DFT results

NbSn2 in Fddd; hybrid DFT (HSE06); unit cell volume (Z = 16) 1066 Å³; volume per atom 22.21 Å³
Tl₂MnSiTe₄ in I4̄2m; MACE-MPA-0 (machine-learned potential); unit cell volume (Z = 2) 525.3 Å³